r2SCAN+rVV10 gives Hf2In3CCl2 in P-3m1 a unit cell volume of 343.8 Å³ and a number of formula units Z of 2.